Computed values

trigonal AuCoCu (P3m1, #156) (+1% (11-20) biaxial strain) was studied in LDA, where its average DOS within approximately ±0.2 eV of the Fermi level equals 1.059 states/eV per atom, its average Fermi velocity equals 3.119 10⁵ m/s, its near-EF spin polarization equals -69.25 % and its maximum atom-resolved spin moment equals 1.645 μ_B.

monoclinic Co2FeTi8 (C2/m, #12) was studied in r2SCAN, where its ρλ along the worst axis equals 35.7 ×10⁻¹⁶ Ω m².